r2SCAN meta-GGA predicts that Al6O12SSr4 (I-43m, cubic) has a cell volume V (46 atoms) of 797.6 Å³.

HISS predicts that BaCaO6Ti2 (Pmm2, orthorhombic) has a cell volume V of 120.1 Å³ and a number of atoms in the cell of 10.

LDA+SOC predicts that Ti2PSb (P63/mmc) has a cell volume V of 136.2 Å³, a number of formula units Z of 2 and a volume per atom of 17.03 Å³.

PET-OMat-S (machine-learned potential) gives CSi3 (P2/m) a cell volume V (Z = 2) of 121.6 Å³.

r2SCAN+U predicts that CoF6K2Mg (Fm-3m, cubic) has a cell volume V of 521.2 Å³ and a number of atoms in the cell of 40.

r2SCAN meta-GGA gives Ni2CuB2 (P-3m1) a cell volume V of 46.95 Å³ and a number of atoms in the cell of 5.

r2SCAN meta-GGA predicts that Cd2SSeTe4Zn4 (Cm, monoclinic) has a cell volume V (Z = 2) of 672.9 Å³.

HSE06 hybrid DFT gives Al2In3N2P3 (Imm2, orthorhombic) a cell volume V of 378.0 Å³, a number of atoms in the cell of 20 and a volume per atom of 18.90 Å³.

HSE06 hybrid DFT gives Cd2Mg2S3Te (R3m, rhombohedral) a cell volume V (hexagonal axes) of 638.1 Å³ and a number of formula units Z of 3.

DFT-LDA gives ZrCoZn (Cmcm) a cell volume V of 173.5 Å³ and a number of atoms in the cell of 12.

DFT-LDA predicts that CdHg2MgTe4 (I-42m, tetragonal) has a cell volume V of 529.4 Å³, a number of formula units Z of 2 and a volume per atom of 33.09 Å³.

DFT (PBEsol) predicts that AsAuGe (P3m1, trigonal) has a cell volume V of 56.19 Å³, a number of formula units Z of 1 and a volume per atom of 18.73 Å³.

DFT (PBEsol) gives CsRbZnFeH6 (P3m1) a cell volume V (Z = 1) of 143.8 Å³.

rev-vdW-DF2 gives CSi4Sn (P3m1, trigonal) a cell volume V of 218.6 Å³ and a number of formula units Z of 2.

DFT (PBEsol) gives Cd8S3Se4Te (P3m1, trigonal) a cell volume V of 441.1 Å³ and a number of atoms in the cell of 16.

HSE06 hybrid DFT gives B2CsF7 (C2, monoclinic) a cell volume V (20 atoms) of 396.0 Å³ and a volume per atom of 19.80 Å³.

DFT-LDA gives Bi2In3Sr2 (C2/m, monoclinic) a cell volume V of 422.8 Å³ and a number of formula units Z of 2.

r2SCAN meta-GGA predicts that Al5HfN6 (C2/m, monoclinic) has a cell volume V of 214.1 Å³ and a number of formula units Z of 2.

PET-MAD (a learned potential that was trained on r2SCAN), at its own relaxed structure and not DFT's predicts that scheelite-type MoO4Sr (I41/a, tetragonal) has a cell volume V (24 atoms) of 350.4 Å³ and a volume per atom of 14.60 Å³.

DFT (PBE) gives zircon-type O4PSc a cell volume V of 259.2 Å³ and a number of atoms in the cell of 24.

r2SCAN+D3(BJ) predicts that BLiSe2 (I-42d, tetragonal) has a cell volume V of 278.8 Å³, a number of formula units Z of 4 and a volume per atom of 17.42 Å³.

PET-OMat-S (machine-learned potential) predicts that D022 NbPd3 has a cell volume V of 125.3 Å³ and a number of formula units Z of 2.

r2SCAN meta-GGA predicts that CuGaO6Sc2Zn (P21/m, monoclinic) has a cell volume V of 261.8 Å³ and a number of formula units Z of 2.

PBE0 predicts that Rb2CsNbO4 (I-42m) has a cell volume V (Z = 2) of 404.4 Å³.